Simulation summary

SrCo2(AsO4)2 (space group P-1) by r2SCAN+U → rigidity modulus 35.5 GPa, elastic modulus 91.7 GPa, lateral contraction ratio ν 0.29, density 4.81 g/cm³, incompressibility K 66.2 GPa, A^U 1.1